formula & space group & system & functional & remark & result & measured \\
\hline
AgAsSe & P21 & - & r²SCAN & has imaginary modes; may be too low, without LO-TO splitting & maximum phonon frequency 268 1/cm & - \\
Zr$_2$TiPd$_4$Sb$_4$ & #121 & - & DFT-LDA & doubtful: it includes the strain energy of another functional's geometry & ΔH$_{mix}$ relative to Zr$_3$Pd$_4$Sb$_4$ (I-42m) and Ti$_3$Pd$_4$Sb$_4$ (I-42m) 5.490 meV per atom & - \\
CaYPtCu & #38 & - & r²SCAN & - & plasma energy ħω_p 4.04 eV; root-mean-square Fermi velocity 4.45 ×10⁵ m/s; λ × ρ$_0$ 15.1 ×10⁻¹⁶ Ω m²; lowest Drude plasma frequency 3.30 eV; maximum Drude plasma frequency 4.62 eV; ρλ product along the best axis 13.2 ×10⁻¹⁶ Ω m² & - \\
V$_3$C$_2$ & #63 & - & r²SCAN & - & second-order elastic constant C$_{11}$ 543 GPa; second-order elastic constant C$_{12}$ 157 GPa; second-order elastic constant C$_{13}$ 170 GPa; second-order elastic constant C$_{22}$ 480 GPa; second-order elastic constant C$_{23}$ 193 GPa; second-order elastic constant C$_{33}$ 533 GPa & - \\
bcc tantalum metal & - & - & r2SCANh & - & isotropic modulus of rigidity 71.1 GPa; polycrystalline Young's modulus E 191 GPa; polycrystalline Poisson's ratio ν 0.346; second-order elastic constant C$_{11}$ 282 GPa; second-order elastic constant C$_{12}$ 169 GPa; second-order elastic constant C$_{13}$ 169 GPa & shear modulus 69.2 GPa (bcc), Young's modulus 186.2 GPa (bcc), Poisson's ratio 0.35 (body-centered cubic), C11 264 GPa (bcc, single crystal), C12 161 GPa (single crystal, 300 K) \\
BaCdAsF & #129 & - & r²SCAN & - & minimum Ba–F interatomic distance 2.66 Å; minimum Cd–As interatomic distance 2.78 Å & - \\
RhSF & #156 & Cl$_{S}$, in the growth regime where the defect forms most readily & r2SCAN+rVV10 with HSE06 band edges & - & defect formation energy ΔH$_D$,q (q = 0, E$_F$ = E$_V$) 1.27 eV; defect formation energy ΔH$_D$,q (q = -1, E$_F$ = E$_V$) 3.05 eV & - \\
UScPt$_6$ & #123 & - & r²SCAN & - & electric field gradient (EFG) V$_{zz}$ at scandium nuclei -0.11 ×10²¹ V/m²; absolute value of eQV_zz/h at the scandium nucleus 0.597 MHz; highest ν$_{NQR}$(Sc) 0.125 MHz & - \\
Be$_3$B & #62 & - & r²SCAN & - & volume per atom 7.6 Å³/atom & - \\
(113) Fe$_9$ZnGe$_2$ surface & #123 & - & r²SCAN & - & surface energy σ 1.90 J/m2 & - \\
In2Si2O7 & C2/m & Si 2p3/2 core level & HSE & - & core-electron binding energy (CEBE) measured from the VB top 98.30 eV & - \\
(0001) TmCd$_2$ surface & #191 & top layer half a layer of Tm, then 2 Cd & r²SCAN & - & isotropic surface stress f (tensile positive) 0.0 N/m & - \\
SrNiPdGa & R3m & - & r²SCAN & - & plasma energy ħω_p 5.24 eV; root-mean-square Fermi velocity 6.48 ×10⁵ m/s; λ × ρ$_0$ 12.1 ×10⁻¹⁶ Ω m²; lowest Drude plasma frequency 2.22 eV; maximum Drude plasma frequency 6.22 eV; ρλ product along the best axis 8.77 ×10⁻¹⁶ Ω m² & - \\
OsGaCl$_6$ & #166 & - & MVS & not the ground state & net magnetic moment μ 0.00 μB/atom & - \\
Pt2Mo-type MoNi$_2$ & - & under biaxial strain of -4.5% in the (001) plane & WC & - & density of states within about 0.2 eV of the Fermi energy 0.644 states/eV per atom; avg. Fermi velocity v$_F$ 4.076 10⁵ m/s; energy difference ΔE with respect to the unstrained lattice 76.38 meV per atom; mean biaxial stress (tension positive) -22.94 GPa & - \\
(210) C15b CaMgNi$_4$ surface & - & - & r²SCAN & - & surface energy σ 1.58 J/m2 & - \\
C$_4$H$_8$N$_2$O$_3$ & #14 & - & r2SCAN+rVV10 & - & electron mass parallel to the b-axis 1.8 m0; effective electron mass in the c direction 2.0 m0; m$_e$* (⊥ bc) 5.4 m0 & - \\
FeSeS & #10 & - & r2SCAN shifted to the HSE06 gap & - & zero-frequency electronic refractive index 3.92; high-frequency dielectric constant ε$_∞$ 15.3; optical constant n at 589 nm 5.35; zero-frequency electronic birefringence Δn(0) 0.530; birefringence at 589 nm 1.598; optical absorption edge at 1 μm⁻¹ (direct transitions only) 1.74 eV & - \\
CaBiNiO(PO$_4$)$_2$ & #62 & - & r2SCAN+U & - & Ca 3d contribution to N(E$_F$) in states per eV per Ca atom 0.008; Bi 6s contribution to N(E$_F$) in states per eV per Bi atom 0.32; Bi 6p contribution to N(E$_F$) in states per eV per Bi atom 0.072; Ni 3d contribution to N(E$_F$) in states per eV per Ni atom 0.064; P 3p contribution to N(E$_F$) in states per eV per P atom 0.007; O 2p contribution to N(E$_F$) in states per eV per O atom 0.11 & - \\
Ca$_3$Pt$_2$P$_3$ & #63 & - & r²SCAN & - & imaginary part of the interband dielectric function at 0.5 eV 3.6; imaginary part of the interband dielectric function at 0.75 eV 10; imaginary part of the interband dielectric function at 1 eV 12; imaginary part of the interband dielectric function at 1.25 eV 12; imaginary part of the interband dielectric function at 1.5 eV 8.7; imaginary part of the interband dielectric function at 2 eV 8.9 & - \\
TiAl$_5$ & #65 & - & r²SCAN & - & plasma energy ħω_p 5.01 eV; root-mean-square Fermi velocity 4.85 ×10⁵ m/s; λ × ρ$_0$ 10.4 ×10⁻¹⁶ Ω m²; lowest Drude plasma frequency 4.23 eV; maximum Drude plasma frequency 5.76 eV; ρλ product along the best axis 8.22 ×10⁻¹⁶ Ω m² & - \\
Ni4Pt3 & Immm & - & r²SCAN & - & net magnetic moment μ 0.65 μB/atom & - \\
BaSb2 & P21/m & (100) surface, ending in Ba over Sb & r2SCAN+rVV10 & - & work function φ 2.05 eV & - \\
RbCdSb & #194 & - & HSE & - & calculated band gap E$_g$ 0.75 eV & - \\
SrCaMgSbAs & #36 & O$_{Sb}$ & HSE & - & transition level ε(+/0) measured from the VBM 1.27 eV; transition level ε(+/0) measured down from the CBM 0.29 eV; transition level ε(0/−) measured from the VBM 1.48 eV; transition level ε(0/−) measured down from the CBM 0.08 eV & - \\
(110) Ti$_3$Se$_4$ surface & #12 & top layer Se, then Ti and Se & r²SCAN & - & outward shift δz of outer Se atoms with respect to mid-slab 0.10 Å & - \\
CaSnF$_6$ & #225 & Va$_{F}$ & r2SCAN with HSE06 band edges & - & ZPL energy for hole capture by the 0 charge state 5.14 eV; structural relaxation energy after a defect of charge 0 captures a hole 2.29 eV; mean energy of the phonons coupled to hole capture by a centre of charge 0 47 meV; lower bound on the Huang–Rhys factor S for hole capture in charge state 0 48.8; classical nonradiative hole-trapping barrier (defect charge 0 before capture) 0.88 eV; photoluminescence peak energy for radiative recombination of a valence-band hole with the defect in charge state 0 2.84 eV & - \\
Y$_2$PtAl$_6$ & #164 & - & r²SCAN & - & CIELAB lightness L* 81; CIELAB red-green coordinate a* -1; CIE 1976 b* coordinate 3; CIELAB chroma C* 3 & - \\
film of cesium dichloroiodide (10-11) (R-3m) on HgCdTe$_2$(112) (P-4m2) [zincblende (110)] & - & - & r2SCAN+rVV10 & - & ideal work of separation 0.48 J/m2; shortest interatomic distance across the interface 2.49 Å; interfacial dipole 0.93 eV & - \\
SrRhIrSi$_2$ & #119 & - & r²SCAN & - & CIELAB lightness L* 71; CIELAB red-green coordinate a* 0.00; CIE 1976 b* coordinate 5; CIELAB chroma C* 5 & - \\
Cd$_2$Zn$_8$Se$_3$S$_5$Te$_2$ & #5 & - & r²SCAN & - & formation energy per atom -0.79 eV/atom & - \\
Rh$_2$In$_2$Sn & #164 & - & PET-MAD-S 1.6 (machine-learned potential) & - & bulk modulus B 120 GPa & - \\